Computed values

crystal  system  theory  remark  conductivity mass at 300 K (a) [m_e]  conductivity mass at 300 K (c) [m_e]
chalcopyrite-type ZnGeP2  holes in the valence band  PBEsol on HSE06 bands with spin–orbit coupling  The power factor isn't converged with the carriers' mesh of wavevectors  0.48  0.40